## Au₃RhV₄ [I4/mmm, no. 139]
PBEsol results
K0: 221 GPa

## B₁₂Cu₆O₂₅ [C2, no. 5]
r2SCANh results
enthalpy of formation: -2.05 eV/atom

## BiLa₃O₇ [Cmcm, no. 63], conduction electrons
HSE06 with spin–orbit coupling results
S (300 K, doping 1e+18 cm⁻³): -454 uV/K
S (300 K, doping 1e+19 cm⁻³): -260 uV/K
S (300 K, doping 1e+20 cm⁻³): -98 uV/K
S (300 K, doping 1e+21 cm⁻³): -27 uV/K

## Nb₇Pt [I4/mmm, no. 139], fixed V₇Pt cell
r2SCAN results
electronic DOS in a window of about ±0.2 eV centered on the Fermi energy: 0.616 states/eV per atom

## InGeAsS [P3m1]
r2SCAN+rVV10 and r2SCAN results
average LO phonon energy: 34 meV

## LaYPdZn [Amm2]
r2SCAN results
absorption cross section per particle volume (C_abs/V) for a small sphere immersed in water, 400 to 700 nm: 26 μm²/μm³
absorption cross section per particle volume (C_abs/V) for a small sphere immersed in water, 700 to 1350 nm: 5.8 μm²/μm³

## AsKMg [P4/nmm, no. 129]
r2SCAN+rVV10 results
calculated smallest direct band-gap energy Eg,dir: 1.85 eV

## hexagonal Ti₃Se₄(112̄0)/tetragonal tantalum dioxide (110) interface
r2SCAN+rVV10 results
work of separation: 0.704 J/m^2
shortest nearest-neighbour distance across the interface: 1.95 angstrom
work function of Ti₃Se₄ minus that of TaO₂: 0.335 eV

## beta-magnesium silicide, -1.2% uniaxial deformation along [001]
r2SCAN results
total energy per atom referenced to zero strain: 1.174 meV per atom
uniaxial stress σ (positive in tension): -1.489 GPa

## Cu2O [I41/amd], at 300 K
r2SCAN results
heat-carrier mean free path (median): 1.9 nm
median vg (heat carriers): 2.6 km s⁻¹
median heat-carrier lifetime: 0.86 ps

## AgAuIn₂ [Amm2, no. 38]
PBEsol results
remark: doubtful
Fermi-surface average of vF: 11.42 10⁵ m/s

## Ca3In2O6 [I4/mmm]
HSE06 results
calculated band gap Eg: 2.36 eV

## Al₆Sc₂Y [P6/mmm, no. 191]
r2SCAN results
imaginary part of the interband dielectric function at 0.5 eV: 22
imaginary part of the interband dielectric function at 0.75 eV: 26
imaginary part of the interband dielectric function at 1 eV: 27
imaginary part of the interband dielectric function at 1.25 eV: 26
imaginary part of the interband dielectric function at 1.5 eV: 25
imaginary part of the interband dielectric function at 2 eV: 20

## Sr2MnSnO6 [I4/m], +2.4% biaxial strain in the (001) plane, other dimensions held
AK13 results
net magnetic moment μ: 0.30 Bohr magnetons per atom

## Y2IrPdGa4 [Amm2]
r2SCAN results
CIE 1976 lightness: 76
CIELAB a*: -1
yellowness (b*): 7
chroma C*: 7

## P₂Sc₃ [Pnma, no. 62]
r2SCAN+rVV10 results
width of the spectral range with hyperbolic behavior: 0.00 eV
CIELAB chroma C*ab: 9
color coordinate L*: 61
CIELAB a*: 4
b*: -9
minimum plasma frequency over polarization directions: 1.38 eV